DFT results

According to PBE, zinc-blende gallium monophosphide has a volume of the conventional unit cell (Z = 4) of 166.9 Å³. At the SevenNet-0 (machine-learned potential) level, Sr2CaF6 (Immm) shows a unit-cell volume of 285.5 Å³, a number of formula units Z of 2 and a volume per atom of 15.86 Å³.